Simulation summary

| formula | space group | system | method | longest Sc bond length in the first coordination shell [Å] | out-of-plane strain ε⊥ for the (001) orientation [%] |
|---|---|---|---|---|---|
| Y₅ScSb₆ | C2/m | (001) in-plane biaxial strain of -1.5% | r²SCAN | 3.002 | 1.319 |